DFT results

FeAgLiF₄ in Pc | r²SCAN | magnetic moment per formula unit: 0.00 μB
VKTe₂ in C2/m | r2SCAN+rVV10 (remark: the magnetic order is undecided) | magnetic moment per formula unit: 2.06 μB
TlAlS2 in C2/c | r²SCAN | magnetic moment per formula unit: 0.00 μB
Pr₄Cs₆Te₉ in P2/m | GGA-PBE (remark: 4f moments left out) | magnetic moment per formula unit: 0.00 μB